DFT results

YNaGeCl6 (P-31c, No. 163); r2SCAN+rVV10; in-plane (ab) electron effective mass: 4.5 m_0; me* along c: 6.9 m_0
C6H16N2O6P2Pb (C2/c, No. 15); r2SCAN+rVV10; electron m* at 17° relative to the c axis: 1.1 m_0; CB effective mass me* at 17° from the a* direction: 5.1 m_0; effective electron mass in the b direction: 8.7 m_0
ordered In0.5Al0.5N (I-42d, No. 122); r²SCAN; in-plane (ab) electron effective mass: 0.21 m_0; me* along c: 0.21 m_0
LiV3O6 (P1); r2SCAN+U; CB effective mass me* at 19° from the a* direction: 5.5 m_0; electron m* at 14° relative to the c axis: 6.2 m_0; effective electron mass at 18° to the b* axis: 20 m_0
NiBiRbBr6 (P312, No. 149); r2SCAN+U+rVV10; in-plane (ab) electron effective mass: 13 m_0; me* along c: 10 m_0
EuCsI3 (P4/mbm, No. 127); r2SCAN+rVV10; in-plane (ab) electron effective mass: 0.77 m_0; me* along c: 0.45 m_0